DFT results

## Nb7 Pt1 (space group R-3m)
DFT-r2SCAN results
conventional cell volume (hexagonal axes, Z = 6): 841.9 Å³

## As2 Cr1 O6 (space group P-31m)
PW91 results
remark: doubtful
conventional cell volume (9 atoms): 93.63 Å³
volume per atom: 10.40 Å³

## Si4 V1 Zr1 (space group F222)
AM05 results
conventional cell volume: 342.8 Å³
number of atoms in the cell: 24
volume per atom: 14.28 Å³

## Li12 Mo1 N8 Re1 (space group P-4m2)
DFT-PBEsol results
conventional cell volume: 213.7 Å³
number of formula units Z: 1
volume per atom: 9.714 Å³

## TeO2 (space group Pmc21)
rVV10 results
conventional cell volume: 189.7 Å³
number of atoms in the cell: 12

## Mg2GeO4 (space group Fd-3m)
TPSS results
conventional cell volume (Z = 8): 569.5 Å³

## Co1 Ru7 Ta2 (space group P3m1)
DFT-HSE06 results
remark: doubtful
conventional cell volume: 141.4 Å³
number of formula units Z: 1

## Ac1 Na1 Pb2 S2 Se2 (space group Imm2)
DFT-r2SCAN results
conventional cell volume: 454.1 Å³
number of formula units Z: 2
volume per atom: 28.38 Å³

## Ge1 Li1 Y1 (space group P-62m)
DFT-r2SCAN results
conventional cell volume (9 atoms): 184.1 Å³

## In2 O7 Si2 (space group C2/m)
MACE-MPA-0 (machine-learned potential) results
conventional cell volume: 273.7 Å³
number of atoms in the cell: 22

## Cd2 S4 Si1 (space group I-42m)
PET-OMat-S (machine-learned potential) results
conventional cell volume: 357.6 Å³
number of atoms in the cell: 14
volume per atom: 25.54 Å³

## Au5 Pt1 (space group P-62m)
PET-OMat-S (machine-learned potential) results
conventional cell volume: 105.3 Å³
number of atoms in the cell: 6

## Cd1 Mg1 Te6 Zn4 (space group C2)
DFT-PBEsol results
conventional cell volume: 715.9 Å³
number of formula units Z: 2

## Cs2 F6 Li1 Na3 (space group C2)
DFT-PBEsol results
conventional cell volume: 391.7 Å³
number of formula units Z: 2
volume per atom: 16.32 Å³

## Al4 Ru5 Ti1 (space group P4/mmm)
DFT-r2SCAN results
conventional cell volume: 135.3 Å³
number of formula units Z: 1

## Ta5WRu4 (space group P4/mmm)
DFT-r2SCAN results
conventional cell volume: 159.4 Å³
number of formula units Z: 1